Within r²SCAN, Pt4Sc3InO14 (R-3m, no. 166) is found to have a net magnetisation per formula unit of 0.00 μB.
LiPt2CrO4 (P4/nmm, no. 129) was studied in r²SCAN (remark: another spin order may be lower), where its net magnetisation per formula unit equals 3.00 μB.
Within r²SCAN, NaCaSb (Pnma, no. 62) is found to have a net magnetisation per formula unit of 0.00 μB.
Tl3V2F7 (I4/mmm, no. 139) was studied in r²SCAN+U, where its net magnetisation per formula unit equals 0.00 μB.
Tl3Ce3PaSe8 (R-3m, no. 166) was studied in r²SCAN+rVV10, where its net magnetisation per formula unit equals 4.00 μB.
Ba4ZrAs4 (P-43n, no. 218) was studied in r²SCAN+rVV10, where its net magnetisation per formula unit equals 0.00 μB.
SrMgCdP2 (P2_1/m, no. 11) was studied in r²SCAN, where its net magnetisation per formula unit equals 0.00 μB.
K4BaI6 (Cmcm, no. 63) was studied in r²SCAN+rVV10, where its net magnetisation per formula unit equals 0.00 μB.
Within HSE, La2ScFeO6 (P-6m2, no. 187) (remark: not the ground state) is found to have a net magnetisation per formula unit of 5.0 μB.
YbReMnSb2 (P3m1, no. 156) was studied in RPBE (remark: another spin order may be lower), where its net magnetisation per formula unit equals 2.50 μB.
K2GaAlSn4 (P2_1, no. 4) was studied in r²SCAN, where its net magnetisation per formula unit equals 0.00 μB.
HfGeAs (P4/nmm, no. 129) was studied in r²SCAN, where its net magnetisation per formula unit equals 0.00 μB.